rMS-RPBEl run on YbCu₄Cd (space group F4̄3m, #216) (remark: doubtful) finished: N(E) within ~0.4 eV of EF = 0.483 states/eV per atom